Computed values

r²SCAN run on FeGa2Zr6 (#189) finished: magnetic moment = 0.00 μB per formula unit
GGA-PBEsol run on BaCoGe2Ir (#119) finished: magnetic moment = 0.00 μB per formula unit
GGA-PBE run on GeMn3 (#194) finished: magnetic moment = 0.00 μB per formula unit
GGA-PBE run on AgCd3CoNi3 (#99) (remark: another spin order may be lower) finished: magnetic moment = 2.36 μB per formula unit